Simulation summary

Pd-Cd compound PdCd [P4/mmm]; DFT (PBEsol); calculated band gap 0.0 eV
beta-cristobalite SiO2 [I-42d], ε_[001] = -2%, uniaxial; GW (G0W0 from PBE); calculated band gap 9.0 eV; vs measured: unstrained SiO2 (amorphous, fused silica): band gap = 8.9 eV
B1 AlN, -1.5% isotropic strain within the (110) plane; HSE06 hybrid DFT; calculated band gap 5.8 eV; vs measured: unstrained AlN (hexagonal): band gap = 6.2 eV (300 K, direct)
LuAsO3 [R-3c]; r2SCAN meta-GGA; calculated band gap 0.2 eV